Calculated properties

Formula; Space group; Theory; Result
VBa₂Si₂O₈; P4bm, no. 100; r²SCAN+U, with HSE06's ε∞; "maximum thickness-mode coupling k_t² for longitudinal bulk acoustic waves 6.9 %; maximum longitudinal piezoelectric voltage coefficient 112.0 mV m/N; (e31,f²/ε)_max 3.0 GPa; maximum thickness-shear electromechanical coupling coefficient k² 13.2 %"
AlLu₃O₆; Cmc2₁, no. 36; r²SCAN+rVV10; "maximum thickness-mode coupling k_t² for longitudinal bulk acoustic waves 0.6 %; maximum longitudinal piezoelectric strain coefficient 2.83 pC/N; maximum longitudinal piezoelectric stress coefficient 0.42 C/m²; largest transverse piezoelectric stress coefficient e31,f of a film clamped in plane 0.45 C/m²; maximum longitudinal piezoelectric voltage coefficient 24.4 mV m/N; (e31,f²/ε)_max 1.7 GPa"